First-principles data

crystal	space group	method	result
Ba2PdPt2	C2/c	r²SCAN	unscreened Drude plasma frequency ħω_p 1.94 eV; lowest principal unscreened plasma frequency 1.44 eV; first (lowest) plasmon energy 23.13 eV; absorptance averaged over the solar spectrum in the opaque limit 53 %; T_vis of a 10 nm film 32 %; width of the energy range where the principal components of Re ε differ in sign 0.00 eV
Sc2Pt4GeSi	Amm2, orthorhombic	r²SCAN	unscreened Drude plasma frequency ħω_p 3.72 eV; lowest principal unscreened plasma frequency 2.72 eV; first (lowest) plasmon energy 16.80 eV; absorptance averaged over the solar spectrum in the opaque limit 51 %; T_vis of a 10 nm film 20 %; width of the energy range where the principal components of Re ε differ in sign 0.19 eV
CoPt	C2/m, monoclinic	r²SCAN	unscreened Drude plasma frequency ħω_p 6.07 eV; lowest principal unscreened plasma frequency 5.57 eV; plasmonic FOM (−Re ε/Im ε) at 633 nm 0.45; absorptance averaged over the solar spectrum in the opaque limit 31 %; T_vis of a 10 nm film 17 %; width of the energy range where the principal components of Re ε differ in sign 0.00 eV
Pd8AlP2	C2/m, monoclinic	r²SCAN	unscreened Drude plasma frequency ħω_p 3.93 eV; lowest principal unscreened plasma frequency 3.57 eV; first (lowest) plasmon energy 17.80 eV; plasmonic FOM (−Re ε/Im ε) at 633 nm 0.24; absorptance averaged over the solar spectrum in the opaque limit 39 %; T_vis of a 10 nm film 27 %
MgRuBi	I4/mmm	r²SCAN	unscreened Drude plasma frequency ħω_p 2.68 eV; lowest principal unscreened plasma frequency 2.22 eV; first (lowest) plasmon energy 17.41 eV; absorptance averaged over the solar spectrum in the opaque limit 55 %; T_vis of a 10 nm film 26 %; width of the energy range where the principal components of Re ε differ in sign 0.00 eV
V2GaC	P6_3/mmc, hexagonal	r²SCAN	unscreened Drude plasma frequency ħω_p 3.98 eV; lowest principal unscreened plasma frequency 2.77 eV; first (lowest) plasmon energy 14.52 eV; absorptance averaged over the solar spectrum in the opaque limit 48 %; T_vis of a 10 nm film 20 %; width of the energy range where the principal components of Re ε differ in sign 0.00 eV
La8MgZn2	C2/m	r²SCAN	unscreened Drude plasma frequency ħω_p 2.42 eV; lowest principal unscreened plasma frequency 2.09 eV; first (lowest) plasmon energy 10.56 eV; plasmonic FOM (−Re ε/Im ε) at 633 nm 0.57; absorptance averaged over the solar spectrum in the opaque limit 31 %; T_vis of a 10 nm film 21 %
LaCuZn2	Cmcm, orthorhombic	r²SCAN	unscreened Drude plasma frequency ħω_p 3.58 eV; lowest principal unscreened plasma frequency 3.26 eV; first (lowest) plasmon energy 12.57 eV; plasmonic FOM (−Re ε/Im ε) at 633 nm 0.13; absorptance averaged over the solar spectrum in the opaque limit 37 %; T_vis of a 10 nm film 17 %